Computed values

EAM (force field) run on 2H-Ag finished: unit cell volume = 34.42 Å³, number of atoms in the cell = 2
r2SCAN meta-GGA run on Ti4InSn [P-6m2] finished: unit cell volume = 109.8 Å³, number of formula units Z = 1
MACE-MPA-0 (machine-learned potential) run on PbSbO2Cl [Cmcm] finished: unit cell volume = 399.3 Å³, number of formula units Z = 4
r2SCAN meta-GGA run on orthorhombic Ag2BiIn3 [Fmm2] finished: unit cell volume (Z = 4) = 569.8 Å³, volume per atom = 23.74 Å³
DFT (PBEsol) run on fluorite-type NiSi2 finished: unit cell volume (Z = 4) = 156.5 Å³, volume per atom = 13.04 Å³
r2SCAN meta-GGA run on tetragonal Ga2NiTiV4 [P-4m2] finished: unit cell volume = 109.4 Å³, number of formula units Z = 1
r2SCAN+rVV10 run on rhombohedral As2Ga2Ge2Sr [R-3m] finished: unit cell volume (hexagonal axes) = 496.4 Å³, number of formula units Z = 3, volume per atom = 23.64 Å³
PET-OMAD-S (machine-learned potential) run on trigonal As4In8NSb3 [P3m1] finished: unit cell volume (Z = 1) = 460.8 Å³
DFT (PBE) run on orthorhombic Br2Cd3Cl2F2 [Fmmm] finished: unit cell volume = 1077 Å³, number of formula units Z = 4, volume per atom = 29.93 Å³
DFT (PBEsol) run on orthorhombic AlCeNiSn3 [Cmcm] finished: unit cell volume = 507.2 Å³, number of formula units Z = 4
DFT (PBEsol) run on cubic ReRuTa2 [Fm-3m] finished: unit cell volume = 251.4 Å³, number of atoms in the cell = 16
HSE06 hybrid DFT run on CsHoZnTe3 [Cmcm] finished: unit cell volume = 886.3 Å³, number of atoms in the cell = 24
AFQMC run on zinc-blende GeSi finished: unit cell volume (8 atoms) = 169.1 Å³
r2SCAN meta-GGA run on rhombohedral Ge4Pd5 [R-3] finished: unit cell volume (hexagonal axes, Z = 9) = 1277 Å³, volume per atom = 15.77 Å³
r2SCAN meta-GGA run on SnSi6C [Pm] finished: unit cell volume (8 atoms) = 148.8 Å³
r2SCAN+U run on monoclinic AtCa2NiO6 [P2_1/c] finished: unit cell volume (20 atoms) = 250.2 Å³